First-principles data

Compound & Symmetry & System & Method & r2SCAN direction-averaged lattice thermal conductivity κL at 300 K [W/m·K] & Worst-direction phonon thermal conductivity kph at 300 K (Boltzmann transport, r2SCAN) [W/m·K] & Lattice thermal conductivity anisotropy ratio κ_max/κ_min at 300 K (BTE, r2SCAN) & Average phonon linewidth-to-frequency ratio at 300 K from the Boltzmann transport equation with r2SCAN [%] & Relative coherence contribution to the lattice thermal conductivity at 300 K (BTE, r2SCAN) [%] \\
\hline
BeGeP2 & I-42d, #122 & temperature: 300 & Boltzmann equation in r²SCAN & 67.7 & 66.47 & 1.05 & 0.21 & 0.39 \\
In2Se2S & P61 & temperature: 300 & Boltzmann equation in r²SCAN & 1.6 & 1.56 & 1.06 & 2.39 & 8.97 \\
Mg2HgTe3 & Imm2 & temperature: 300 & Boltzmann equation in r²SCAN & 1.91 & 1.66 & 1.38 & 2.61 & 3.35 \\